DFT results

crystal, symmetry, system, functional, remark, result
Mn₃Si₂O₅(OH)₄, P31m, -, r2SCAN+U+rVV10, -, largest atom-resolved magnetic moment 4.19 Bohr magnetons
ordered Mg₀.₅Zn₀.₅Se, R-3m, +2.25% shear deformation between [11-20] and [0001], HSE06@PBE, -, computed bandgap 1.13 eV
Ag₂InSn, P4/mmm, -, SevenNet-0 (machine-learned potential), doubtful: it relaxed to a cell whose proportions differ from the given one's by over 8%; without LO-TO splitting, highest Γ-point phonon frequency 99 cm⁻¹
cassiterite (tin dioxide), -, +1% uniaxial strain parallel to [001], AM05, -, lowest zone-center optical phonon frequency (negative if imaginary) 53.96 cm⁻¹